DFT results

| formula | symmetry | theory | result |
|---|---|---|---|
| Mo2Se3S | P3m1 | r2SCAN+rVV10 shifted to the HSE06 gap | ordinary-ray index of refraction at a wavelength of 589 nm 4.86; nc(589 nm) 3.41 |
| Sr2YInTe5 | Cmc2_1, no. 36 | r2SCAN+rVV10 shifted to the HSE06 gap | n (E ∥ a, λ = 589 nm) 3.19; refractive index along the b axis at 589 nm 3.01; nc(589 nm) 3.41 |
| RbSbSe2 | P-1, no. 2 | r2SCAN+rVV10 shifted to the HSE06 gap | refractive index at 589 nm in a direction 15° from the a axis 2.63; index of refraction at 23° to the b-axis for a wavelength of 589 nm 2.69; refractive index at 589 nm at 14° to the c axis 3.54 |
| CsRuHBr6 | P-1, no. 2 | r2SCAN+rVV10 shifted to the HSE06 gap | index of refraction at 33° to the b-axis for a wavelength of 589 nm 2.90; refractive index nearly perpendicular to (100) at a wavelength of 589 nm 2.28; refractive index at 589 nm at 38° to the c axis 3.60 |
| MnCr2GeSe6 | R3 | r2SCAN shifted to the HSE06 gap | ordinary-ray index of refraction at a wavelength of 589 nm 3.90; nc(589 nm) 4.32 |
| C6H20CuN10 | P-1, no. 2 | r2SCAN+rVV10 shifted to the HSE06 gap | index of refraction at 50° to the b-axis for a wavelength of 589 nm 1.57; refractive index at 589 nm at 39° to the c axis 1.62; refractive index at 589 nm in a direction 12° from the a axis 1.94 |
| CaInGaO4 | Cmcm, no. 63 | r2SCAN shifted to the HSE06 gap | n (E ∥ a, λ = 589 nm) 1.85; refractive index along the b axis at 589 nm 1.92; nc(589 nm) 1.94 |
| (CNS3Br)(AsF6) | P-1, no. 2 | r2SCAN+rVV10 shifted to the HSE06 gap | refractive index at 589 nm at 50° to the c axis 0.00; refractive index at 589 nm at 41° to the c axis 1.91; refractive index at 589 nm in a direction 31° from the a axis 2.23 |
| MnThI6 | P-31m | r2SCAN+U+rVV10 shifted to the HSE06 gap | ordinary-ray index of refraction at a wavelength of 589 nm 2.21; nc(589 nm) 2.31 |
| Ba3In4O9 | R32, no. 155 | r2SCAN shifted to the HSE06 gap | ordinary-ray index of refraction at a wavelength of 589 nm 2.05; nc(589 nm) 2.10 |
| Fe2SbCl8 | C2/m, no. 12 | r2SCAN+U+rVV10 shifted to the HSE06 gap | refractive index at 589 nm in a direction 37° from the a axis 1.68; refractive index along the b axis at 589 nm 1.99; refractive index at 589 nm at 42° to the c axis 2.18 |
| KNaAl2H8 | R-3m, no. 166 | r2SCAN shifted to the HSE06 gap | ordinary-ray index of refraction at a wavelength of 589 nm 1.67; nc(589 nm) 1.65 |
| CsCeTe2 | R-3m, no. 166 | r2SCAN+rVV10 shifted to the HSE06 gap | ordinary-ray index of refraction at a wavelength of 589 nm 2.45; nc(589 nm) 2.31 |
| Cs2KNbTe4 | I-42m, no. 121 | r2SCAN+rVV10 shifted to the HSE06 gap | ordinary-ray index of refraction at a wavelength of 589 nm 2.90; nc(589 nm) 2.97 |
| CsYP2Se5S2 | C2, no. 5 | r2SCAN+rVV10 shifted to the HSE06 gap | refractive index at 589 nm at 10° to the c axis 2.38; refractive index along the b axis at 589 nm 2.49; refractive index nearly perpendicular to (100) at a wavelength of 589 nm 2.58 |
| C12H21ClO3Sn2 | P-1, no. 2 | r2SCAN+rVV10 shifted to the HSE06 gap | refractive index at 589 nm in a direction 40° from the a axis 1.67; refractive index at 589 nm at 21° to the c axis 1.70; index of refraction at 41° to the b-axis for a wavelength of 589 nm 1.72 |
| MgHgTe2 | Pmn2_1, no. 31 | r2SCAN+rVV10 shifted to the HSE06 gap | n (E ∥ a, λ = 589 nm) 3.55; refractive index along the b axis at 589 nm 3.15; nc(589 nm) 3.19 |
| BaMnPuO6 | P-31c, no. 163 | r2SCAN shifted to the HSE06 gap | ordinary-ray index of refraction at a wavelength of 589 nm 2.35; nc(589 nm) 2.06 |
| Ag2BiAlSe4 | Pmn2_1, no. 31 | r2SCAN+rVV10 shifted to the HSE06 gap | n (E ∥ a, λ = 589 nm) 3.95; refractive index along the b axis at 589 nm 3.01; nc(589 nm) 3.45 |
| C16H10AgClN2O4 | Pc, no. 7 | r2SCAN+rVV10 shifted to the HSE06 gap | refractive index at 589 nm at 24° to the c axis 1.90; refractive index along the b axis at 589 nm 1.99; refractive index at 589 nm in a direction 49° from the a axis 2.26 |
| Sr2BiScO6 | P2_1/c, no. 14 | r2SCAN shifted to the HSE06 gap | refractive index at 589 nm at 23° to the c axis 2.07; refractive index along the b axis at 589 nm 2.08; refractive index at 589 nm in a direction 12° from the a axis 2.08 |
| NiV2O6 | C2/c | r2SCAN+U shifted to the HSE06 gap | nc(589 nm) 2.14; refractive index along a* (λ = 589 nm) 2.26; refractive index along the b axis at 589 nm 2.30 |
| La2MgN2Cl2 | I4/mmm, no. 139 | r2SCAN shifted to the HSE06 gap | ordinary-ray index of refraction at a wavelength of 589 nm 2.42; nc(589 nm) 2.49 |
| CuMn2Fe3(PO4)6 | P1, no. 1 | r2SCAN+U shifted to the HSE06 gap | refractive index at 589 nm at 59° to the c axis 2.27; refractive index at 589 nm at 33° to the c axis 2.47; index of refraction at 14° to the b-axis for a wavelength of 589 nm 2.68 |